| Compound | Space group | Case | Theory | Remark | Result |
|---|---|---|---|---|---|
| trigonal TlPbCrCl₆ | P312 | - | r2SCAN+U+rVV10 | - | nearest neighbours (Cr–Cl) 2.37 Å; nearest neighbours (Pb–Cl) 2.88 Å; nearest neighbours (Tl–Cl) 3.14 Å |
| rankinite (Ca₃Si₂O₇) | - | (001) face, O termination above Ca and SiO₂, from the bulk band edges | HSE | - | surface electron affinity 0.75 eV |
| orthorhombic Ba₂HgS₃ | Pnma | - | r2SCAN+rVV10 | - | rms displacement along one axis at 0 K (Ba) 0.040 Å; rms displacement along one axis at 0 K (Hg) 0.039 Å; rms displacement along one axis at 0 K (S) 0.056 Å |
| monoclinic ordered IrSn₀.₇₅Si₀.₂₅ | Pm | - | r²SCAN | - | shear modulus 58.6 GPa; Young's modulus 157 GPa; Poisson ratio 0.34; density 13.2 g/cm³; hydrostatic bulk modulus 156 GPa; universal anisotropy index 1.4 |
| tetragonal MgGa₂Te₄ | I4̄ | - | a search for surface states (r2SCAN) | - | calculated reach of empty surface states into the gap 0.00 eV; calculated reach of filled surface states into the gap 0.58 eV; calculated part of the gap that surface states fill 0.58 eV |
| Au4In3Sn | Pmm2 | - | r²SCAN | - | states at the Fermi level per eV per atom of its element (Au 5d) 0.070; states at the Fermi level per eV per atom of its element (In 5s) 0.11; states at the Fermi level per eV per atom of its element (In 5p) 0.31; states at the Fermi level per eV per atom of its element (Sn 5s) 0.086; states at the Fermi level per eV per atom of its element (Sn 5p) 0.43 |
| trigonal LiInThBr₆ | P3̄1c | - | r2SCAN+rVV10 | - | formation energy -1.61 eV per atom |
| tetragonal Mn₂Ni₉As | P4/mmm | - | r²SCAN | - | nearest neighbours (Mn–Ni) 2.50 Å; nearest neighbours (Ni–Ni) 2.50 Å; nearest neighbours (Ni–As) 2.51 Å |
| orthorhombic ordered Cd₀.₂₅Hg₀.₇₅Se | Pmn2₁ | Se-site Te (Te_Se) (site 1 of 3), substituted fraction x = 1/16 | HISS | - | calculated widest gap near the Fermi level 0.612 eV; calculated gap between filled and empty levels 0.612 eV |
| monoclinic MnSb₂F₈ | C2/m | - | r2SCAN+U+rVV10 | - | Curie Weiss temperature -2.6 K |
| tetragonal ScPd₈ | I4/mmm | - | r²SCAN | - | nearest neighbours (Pd–Pd) 2.78 Å; nearest neighbours (Sc–Pd) 2.78 Å |
| P-6m2 NbN(10-12) on Fm-3m NiO(100) | - | - | r2SCAN+rVV10 | this method failed a lab check: work of separation | work of separation 3.01 J/m² |
| monoclinic Sc₈C₃Se₂ | C2/m | - | r²SCAN | - | electrons outside the atoms per formula unit 0.60 |
| tetragonal AlCrMoO₆ | P4₂nm | at T = 600 K | r2SCAN+U | - | frequency below which heat is carried (50%) 102 cm-1; frequency below which heat is carried (90%) 271 cm-1 |
| InGeS3 | C2/m | at 600 K | r2SCAN+rVV10 | - | frequency below which heat is carried (50%) 54 cm-1; frequency below which heat is carried (90%) 168 cm-1 |
| SrCaP2 | P-62m | interstitial H, in the growth that favours it most | r2SCAN+rVV10 with HSE06 band edges | - | formation energy with Fermi level at valence band top (charge +1) 0.83 eV; formation energy with Fermi level at valence band top (charge -1) 1.19 eV |